When BaPdBi$_{2}$ intermetallic in #63 is calculated with PET-MAD-S 1.6 (machine-learned potential), the cell volume V (16 atoms) is 497.9 Å³. When YIn$_{2}$AlN$_{4}$ (yttrium indium aluminum nitride) in #139 is calculated with MACE-MPA-0 (machine-learned potential), the volume of the conventional unit cell (Z = 2) is 199.9 Å³. We ran vdW-DF3-opt1 on Ti3Pd5 in P4/mmm and found that its cell volume V is 121.3 Å³ and its number of atoms in the cell is 8. When Au$_{2}$AgSn$_{4}$ intermetallic in #166 is calculated with PET-MAD-S 1.6 (machine-learned potential), the conventional cell volume (hexagonal axes) is 506.4 Å³ and the number of atoms in the cell is 21. When NbNiAl$_{2}$ intermetallic in #119 is calculated with GGA-PBE, the unit cell volume is 118.6 Å³ and the number of formula units Z is 2. When YSnSbO6 in P-31m is calculated with r²SCAN, the cell volume V is 238.8 Å³, the number of atoms in the cell is 18 and the volume per atom is 13.26 Å³. When Co3Cu2AgIn2 in R3m is calculated with r²SCAN, the conventional cell volume (hexagonal axes, 24 atoms) is 350.6 Å³ and the volume per atom is 14.61 Å³. When Ba2SrCl6 in P-62m is calculated with r²SCAN, the conventional cell volume is 251.2 Å³ and the number of formula units Z is 1. When BeICl in #15 is calculated with rev-vdW-DF2, the volume of the unit cell is 1387 Å³, the number of formula units Z is 16 and the volume per atom is 28.89 Å³. We ran r²SCAN on ScTi2Fe3 in P4/mmm and found that its volume of the conventional unit cell is 80.01 Å³ and its number of atoms in the cell is 6. We ran GGA-PBEsol on LaYH6O6 in P-6 and found that its cell volume (14 atoms) is 127.4 Å³ and its volume per atom is 9.101 Å³. When Zn$_{3}$Ta$_{4}$O$_{13}$ (zinc tantalum oxide) in #2 is calculated with r²SCAN, the unit cell volume is 460.0 Å³ and the number of atoms in the cell is 40. When ZrN in P63/mmc is calculated with GGA-PBEsol, the unit cell volume (4 atoms) is 47.21 Å³. When NiGaF$_{5}$ (nickel gallium fluoride) in #14 is calculated with r2SCAN+U, the cell volume V is 310.5 Å³ and the number of formula units Z is 4. We ran GGA-PBE on Na3Li2F5 in I4/mmm and found that its unit cell volume (20 atoms) is 230.9 Å³ and its volume per atom is 11.55 Å³. When Pb$_{6}$S$_{2}$TeSe$_{3}$ in #38 is calculated with r²SCAN, the unit cell volume (Z = 2) is 712.4 Å³. When K4NaLiB2P4 in Cm is calculated with r2SCAN+rVV10, the unit cell volume is 608.3 Å³ and the number of atoms in the cell is 24. When Hf$_{3}$Ti$_{5}$N$_{10}$ (hafnium titanium nitride) in #12 is calculated with r²SCAN, the unit cell volume is 377.3 Å³, the number of formula units Z is 2 and the volume per atom is 10.48 Å³. We ran r²SCAN on L12 AgPt$_{3}$ and found that its volume of the conventional unit cell is 62.69 Å³ and its number of atoms in the cell is 4. When Li2SO4 in Cmcm is calculated with GGA-PBE, the unit-cell volume is 285.3 Å³ and the number of formula units Z is 4. We ran r2SCAN+rVV10 on Ti2CBi2 in P-3m1 and found that its unit cell volume is 98.70 Å³ and its number of atoms in the cell is 5. We ran optB88-vdW on Ru$_{2}$Al$_{3}$ intermetallic in #164 and found that its unit cell volume (5 atoms) is 78.20 Å³. When HfTiB$_{4}$ (hafnium titanium boride) in #47 is calculated with SevenNet-l3i5 (machine-learned potential), the cell volume is 55.97 Å³ and the number of atoms in the cell is 6. We ran GGA-PBEsol on Ta$_{4}$NbMo$_{7}$ intermetallic in #139 and found that its unit cell volume (Z = 2) is 387.2 Å³.